First-principles data

Within r2SCAN, TaTiSn2Se8 (C2/m) is found to have a unit-cell volume (Z = 2) of 623.5 Å³.
Within optB86b-vdW, MoVN2 (P-6m2) is found to have a unit cell volume (4 atoms) of 37.08 Å³.
Within HSE06, Hf2GaC (R-3m) is found to have a conventional cell volume (hexagonal axes) of 195.1 Å³ and a number of atoms in the cell of 12.
Cd2Zn3S4Te (R3m) was studied in PW91, where its volume of the unit cell (hexagonal axes, 30 atoms) equals 733.1 Å³.
B1 LiF was studied in r2SCAN+rVV10, where its volume of the unit cell (Z = 4) equals 62.72 Å³.
Within optB86b-vdW, ZnSbAs (P3m1) is found to have a unit cell volume of 65.53 Å³ and a number of formula units Z of 1.
Within PBEsol, TiWCo4Ru2Al4 (Pmm2) is found to have a conventional cell volume (12 atoms) of 150.0 Å³ and a volume per atom of 12.50 Å³.
ScOsO4 (I-4m2) was studied in HSE06, where its conventional cell volume equals 152.2 Å³ and its number of formula units Z equals 2.
anti-La2O3-type Mg3Sb2 was studied in rVV10, where its unit cell volume (5 atoms) equals 134.9 Å³.
Within r2SCAN, CmTaO4 (P2/c) is found to have a cell volume of 157.1 Å³ and a number of atoms in the cell of 12.
DyPtSn (P-62m) was studied in PBE, where its volume of the unit cell equals 197.4 Å³ and its number of atoms in the cell equals 9.
Nb5CrMn4 (P4/mmm) was studied in PET-OMat-S (machine-learned potential), where its unit cell volume (10 atoms) equals 145.9 Å³.
Within PBEsol+U, CaAgSn3 (I4mm) is found to have a unit cell volume of 267.7 Å³, a number of atoms in the cell of 10 and a volume per atom of 26.77 Å³.
OsAl (Pm-3m) was studied in LDA, where its unit cell volume (Z = 1) equals 26.26 Å³.
Within r2SCAN+rVV10, CaSbS2I (C2/m) is found to have a volume of the conventional unit cell of 566.0 Å³, a number of formula units Z of 4 and a volume per atom of 28.30 Å³.
Within PBEsol, InAl2Ga2P3As2 (Cm) is found to have a volume of the unit cell of 444.6 Å³, a number of formula units Z of 2 and a volume per atom of 22.23 Å³.
Al3In2P3Sb2 (Cm) was studied in PBEsol, where its cell volume V equals 513.6 Å³ and its number of atoms in the cell equals 20.
Rb3AgSn4 (Pmmn) was studied in r2SCAN+rVV10, where its unit cell volume equals 619.5 Å³ and its number of atoms in the cell equals 16.
HfTiMo2Si4 (C2/m) was studied in PBEsol, where its volume of the unit cell (16 atoms) equals 241.1 Å³.
Within PET-OMAD-S (machine-learned potential), Nb5Ru6Pd (Immm) is found to have a cell volume of 365.8 Å³, a number of atoms in the cell of 24 and a volume per atom of 15.24 Å³.
WCoSi (Cmcm) was studied in PBE, where its cell volume equals 294.0 Å³, its number of formula units Z equals 8 and its volume per atom equals 12.25 Å³.
Within PET-OMat-S (machine-learned potential), Ga2Sb2Te5Se (P1) is found to have a unit cell volume of 347.7 Å³ and a number of formula units Z of 1.
CrCu4In (F-43m) was studied in PBEsol, where its unit cell volume (24 atoms) equals 321.7 Å³ and its volume per atom equals 13.40 Å³.
CaPd2ZrSn2 (R3m) was studied in SevenNet-l3i5 (machine-learned potential), where its volume of the conventional unit cell (hexagonal axes) equals 427.1 Å³, its number of atoms in the cell equals 18 and its volume per atom equals 23.73 Å³.